Computed values

rhombohedral GaIn₇P₅Sb₃ (R3m) by GGA-PBEsol -> unit cell volume (hexagonal axes) 1341 Å³, number of formula units Z 3
ReMoO5 (Cc) by MACE-MPA-0 (machine-learned potential) -> unit cell volume 340.8 Å³, number of formula units Z 4
triclinic Li₂C₂O₄ (P1) by r²SCAN -> unit cell volume (Z = 1) 79.20 Å³
tetragonal CaRbAs (P4/nmm) by r²SCAN+rVV10 -> unit cell volume (Z = 2) 206.3 Å³, volume per atom 34.38 Å³
hexagonal TiTe₂ (P6₃mc) by rev-vdW-DF2 -> unit cell volume (Z = 2) 162.1 Å³
orthorhombic SnHf₂BaSe₂S₄ (Pmn2₁) by r²SCAN+rVV10 -> unit cell volume (20 atoms) 486.2 Å³
rhombohedral B₄NAs₃ (R3m) by MACE-MPA-0 (machine-learned potential) -> unit cell volume (hexagonal axes) 293.3 Å³, number of atoms in the cell 24, volume per atom 12.22 Å³
trigonal SbAl₂P₂As (P3m1) by PET-MAD-S 1.6 (machine-learned potential) -> unit cell volume 147.3 Å³, number of formula units Z 1
tetragonal GaIn₄PAs₄ (I4mm) by SevenNet-l3i5 (machine-learned potential) -> unit cell volume 458.9 Å³, number of atoms in the cell 20
orthorhombic HgZn₃S₃Se (Amm2) by HSE -> unit cell volume (16 atoms) 354.4 Å³
hexagonal VTi₆SiC₄ (P6̄m2) by PET-OMat-S (machine-learned potential) -> unit cell volume (12 atoms) 146.8 Å³
rhombohedral HfZnAs₂ (R3̄m) by GGA-PBEsol -> unit cell volume (hexagonal axes) 229.6 Å³, number of atoms in the cell 12